Computed values

Compound, Space group, System, Theory, Peak n-type ZT at 900 K with the lattice thermal conductivity scaled from 300 K
CuScTe2, P3m1, temperature: 300, "derived from AMSET without the carriers' screening of phonons (r2SCAN's bands fitted to HSE06's, with spin-orbit coupling), and from the phonons' Boltzmann equation (r2SCAN)", 1.74
CsIn5S8, #12, -, "derived from AMSET without the carriers' screening of phonons (r2SCAN's bands fitted to HSE06's, with spin-orbit coupling), and from the phonons' Boltzmann equation (r2SCAN+rVV10)", 0.53